Q: What does r2SCAN, against HSE06's band edges give for a H interstitial in Cu1 Sc1 Se2 [C2/m]?
A: The donor ionization energy ΔE$_{D}$ from the conduction band edge is 0.69 eV, the interstitial hydrogen acceptor energy E$_{A}$ − E$_{V}$ is 0.85 eV and the depth ΔE of the deepest defect level from the closer of E$_{c}$ and E$_{v}$ is 0.69 eV.

Task: estimate the r2SCAN, against HSE06's band edges result for Al-site Mg in spinel ZnAl$_{2}$S$_{4}$.
Answer: donor ionization energy ΔE$_{D}$ from the conduction band edge 3.43 eV, acceptor level above the VBM 0.43 eV and depth ΔE of the deepest defect level from the closer of E$_{c}$ and E$_{v}$ 0.43 eV